When BaAu2O4 (I41/a) is calculated with rev-vdW-DF2, the unit cell volume is 430.3 Å³, the number of atoms in the cell is 28 and the volume per atom is 15.37 Å³.

When Ru4Ge3Si (R3) is calculated with DFT (PBEsol), the unit-cell volume (hexagonal axes, 24 atoms) is 331.2 Å³.